DFT results

IrMgTi$_{2}$ (Fm$\bar{3}$m) / optB88-vdW / cell volume (Z = 4) 256.8 Å³ / volume per atom 16.05 Å³
magnesium diiodide (P6$_{3}$mc) / PET-OMAD-S+D3(BJ) (machine-learned potential) / cell volume (6 atoms) 186.3 Å³ / volume per atom 31.05 Å³
Ga$_{3}$Nb$_{5}$ (I4/mcm) / DFT-PBEsol / cell volume (32 atoms) 526.4 Å³
CaSe$_{4}$V$_{2}$ (C2/m) / DFT-PBEsol / cell volume (14 atoms) 305.6 Å³
IrMo (P4/mmm) / HSEsol / cell volume 28.55 Å³ / number of atoms in the cell 2
Ca$_{2}$GaSr (P4/mmm) / PET-OMat-S (machine-learned potential) / cell volume (Z = 1) 143.5 Å³
MgTaO(PO4)F2 (Cmce) / DFT-r2SCAN / cell volume 1006 Å³ / number of formula units Z 8 / volume per atom 12.57 Å³
Au$_{3}$Bi (I4/mmm) / DFT-HSE06 / cell volume 163.1 Å³ / number of atoms in the cell 8
CsSScSe$_{2}$Zn (Cmcm) / DFT-r2SCAN / cell volume 647.0 Å³ / number of atoms in the cell 24 / volume per atom 26.96 Å³
Co2GeSi (P21) / MACE-MPA-0 (machine-learned potential) / cell volume 92.31 Å³ / number of formula units Z 2
F$_{6}$In$_{2}$MgZn (Fm$\bar{3}$m) / GAM / cell volume 590.7 Å³ / number of formula units Z 4
Li2ScAlS4 (C2) / DFT-r2SCAN / cell volume (16 atoms) 279.4 Å³
HfMn$_{2}$O$_{3}$ (P$\bar{6}$2c) / PET-OMat-S (machine-learned potential) / cell volume 148.9 Å³ / number of atoms in the cell 12
ZrRhSb (F-43m) / r2SCAN+rVV10 / cell volume (Z = 4) 247.3 Å³ / volume per atom 20.61 Å³
Ba3Zr2S7 (I4/mmm) / SevenNet-0 (machine-learned potential) / cell volume (24 atoms) 657.3 Å³
Au$_{6}$GeIn (Fmmm) / DFT-PBEsol / cell volume (Z = 4) 577.1 Å³
Ca3Ru (Pnma) / DFT-r2SCAN / cell volume (16 atoms) 458.9 Å³ / volume per atom 28.68 Å³
VCo2Ga (Fm-3m) / DFT (LDA) / cell volume (Z = 4) 179.3 Å³
F$_{8}$MgO$_{2}$PV (Cm) / BEEF-vdW / cell volume (26 atoms) 386.0 Å³
Au$_{2}$InPd (I$\bar{4}$m2) / DFT-r2SCAN / cell volume (8 atoms) 139.7 Å³
Rb$_{3}$Sc$_{3}$Se$_{2}$Te$_{4}$ (C2/m) / DFT-r2SCAN / cell volume (Z = 2) 770.5 Å³
Na$_{2}$O$_{20}$PSi$_{2}$Sr$_{2}$Ti$_{4}$V (C2) / DFT-r2SCAN / cell volume (Z = 2) 769.3 Å³
HgKSb (P6$_{3}$/mmc) / revPBE / cell volume (Z = 2) 229.2 Å³
Al$_{3}$Hf$_{2}$Ti$_{2}$ (P6/mmm) / DFT-r2SCAN / cell volume (7 atoms) 123.0 Å³
GaIn$_{4}$Sr$_{5}$ (P4/mmm) / DFT-r2SCAN / cell volume 325.3 Å³ / number of formula units Z 1 / volume per atom 32.53 Å³
Ag6Zn12Al (R-3) / DFT-r2SCAN / cell volume (hexagonal axes, 57 atoms) 881.8 Å³
Gd$_{2}$O$_{5}$Ru (C2/m) / DFT-r2SCAN / cell volume (64 atoms) 864.0 Å³
NaUAsO6 (P312) / DFT-r2SCAN / cell volume (9 atoms) 121.3 Å³
Fe$_{2}$NiPd$_{3}$Pt$_{2}$ (Pmm2) / EAM (force field) / cell volume 107.8 Å³ / number of atoms in the cell 8 / volume per atom 13.47 Å³
HfTi$_{4}$W$_{5}$ (P4/mmm) / DFT (LDA) / cell volume 155.8 Å³ / number of formula units Z 1
Ge$_{3}$Ni$_{12}$Te$_{2}$ (I$\bar{4}$m2) / r2SCAN+rVV10 / cell volume (Z = 2) 440.6 Å³
antifluorite dicopper sulfide / DFT-PBE / cell volume 175.4 Å³ / number of atoms in the cell 12 / volume per atom 14.61 Å³